Crystal & Space group & Functional & Result \\
\hline
Na5MnSO2 & P4/mmm, no. 123 & DFT-PBE & unit-cell volume 177.0 Å³; number of formula units Z 1 \\
GaB & P-1, no. 2 & DFT-r2SCAN & unit cell volume 987.1 Å³; number of formula units Z 36; volume per atom 13.71 Å³ \\
Ca2Ir2RuAu & C2/m & vdW-DF3-opt2 & cell volume 219.8 Å³; number of atoms in the cell 12 \\
Co3Pt2Pd & P4/mmm & EAM (force field) & cell volume (6 atoms) 77.74 Å³ \\
BaCaHgF6 & Imm2, no. 44 & DFT-PBEsol & cell volume 279.0 Å³; number of atoms in the cell 18; volume per atom 15.50 Å³ \\
Nb2Mo3 & C2/m & PET-OMat-S (machine-learned potential) & cell volume V 167.0 Å³; number of formula units Z 2 \\
AlScN2 & P-4m2, no. 115 & DFT-PBEsol & cell volume 49.22 Å³; number of formula units Z 1 \\
NaMg2AlSe4 & I-42m, no. 121 & DFT-HSE06 & unit cell volume 421.9 Å³; number of formula units Z 2 \\
CdSnAs2 & P-4m2, no. 115 & DFT-PBE & unit-cell volume 117.1 Å³; number of atoms in the cell 4 \\
YBiAlGaO6 & R3, no. 146 & DFT-PBEsol & conventional cell volume (hexagonal axes) 329.8 Å³; number of atoms in the cell 30; volume per atom 10.99 Å³ \\
BaSrHf2O6 & P4/mmm & DFT-PBE & conventional cell volume 144.6 Å³; number of formula units Z 1 \\
HfSHCl & R3m, no. 160 & rev-vdW-DF2 & unit cell volume (hexagonal axes, Z = 3) 194.0 Å³; volume per atom 16.16 Å³ \\
V6CN & P21/c, no. 14 & DFT-r2SCAN & cell volume 186.6 Å³; number of atoms in the cell 16 \\
Ti5W4 & I4/mmm, no. 139 & DFT-r2SCAN & unit-cell volume (18 atoms) 294.7 Å³; volume per atom 16.37 Å³ \\
Sc3In2N5 & Immm & DFT-PBEsol & cell volume (20 atoms) 235.4 Å³ \\
HfTiCoSi2 & I-4m2, no. 119 & MACE-MPA-0 (machine-learned potential) & volume of the conventional unit cell (Z = 2) 156.8 Å³ \\